Al<sub>3</sub>N<sub>2</sub>As in No. 156 was studied in SevenNet-l3i5 (machine-learned potential) (remark: doubtful: it relaxed to a cell whose proportions differ from the given one's by over 8%), where its lowest optical phonon at the zone centre (negative if imaginary) equals 30.34 cm⁻¹.